Computed values

r2SCAN predicts that rhombohedral AlRu4Hf2Sc (R-3m) has an incompressibility of 195 GPa.
r2SCAN gives tetragonal CoFe2Ge (P4/mmm) (remark: doubtful) an incompressibility of 143 GPa.
HSE06 gives tetragonal ZnAgCaSi2 (I-4m2) an incompressibility of 77 GPa.
MACE-MPA-0 (machine-learned potential) predicts that tetragonal Mn2CeBaO6 (P4/mmm) has an incompressibility of 152 GPa.
r2SCAN predicts that La3Pd2PtIn3 (P-62m) has an incompressibility of 84 GPa.
r2SCAN gives Y4Al6O15 (C2/c) an incompressibility of 110 GPa.
r2SCAN predicts that triclinic Ga2Mn (P-1) has an incompressibility of 73 GPa.
HISS gives hexagonal Sc3LuB8 (P6/mmm) an incompressibility of 203 GPa.
r2SCAN+rVV10 predicts that rhombohedral AlGeTe (R-3m) has an incompressibility of 32 GPa.
r2SCAN gives triclinic W2AgYO8 (P-1) an incompressibility of 92 GPa.
MACE-MPA-0 (machine-learned potential) predicts that monoclinic Zn2Ni4Lu2La (C2/m) has an incompressibility of 85 GPa.
HSE06 gives tetragonal InPt5Ge (P4/mmm) an incompressibility of 212 GPa.
r2SCAN+rVV10 predicts that monoclinic IrY3I3 (P21/m) has an incompressibility of 28 GPa.
r2SCAN predicts that trigonal Zn2CaN2 (P-3m1) has an incompressibility of 135 GPa.
r2SCAN gives tetragonal In2MgY (P4/mmm) an incompressibility of 59 GPa.
MACE-MPA-0 (machine-learned potential) gives NiPd8In5 (Amm2) an incompressibility of 111 GPa.
r2SCAN gives monoclinic Mn4NbZr (C2/m) an incompressibility of 93 GPa.
r2SCAN predicts that Ca2UN3 (C2/m) has an incompressibility of 132 GPa.
r2SCAN gives rhombohedral Zr3N (R-3c) an incompressibility of 140 GPa.
r2SCAN predicts that orthorhombic Al2Ca2SrGe2 (Immm) has an incompressibility of 49 GPa.
r2SCAN predicts that Ca3Cu3(PO4)4 (P21/c) has an incompressibility of 76 GPa.
PET-MAD-S 1.6 (machine-learned potential) gives tetragonal Nb5SiAs2 (I4/mcm) an incompressibility of 167 GPa.
r2SCAN gives tetragonal Ru2SrSiP (I4mm) an incompressibility of 85 GPa.
PET-MAD-S 1.6 (machine-learned potential) gives tetragonal Pd4MgSr2Sb3 (P-4m2) an incompressibility of 77 GPa.